compound & space group & functional & result \\
\hline
V₂MoCr₃ & Cmmm, #65 & DFT (r2SCAN) & mean Bader basin volume (V) 11.3 Å³; mean Bader basin volume (Mo) 16.7 Å³; mean Bader basin volume (Cr) 13.0 Å³ \\
Y₈Sb₃Te₄ & C2/m, #12 & r2SCAN+rVV10 & mean Bader basin volume (Y) 20.0 Å³; mean Bader basin volume (Sb) 42.8 Å³; mean Bader basin volume (Te) 41.0 Å³ \\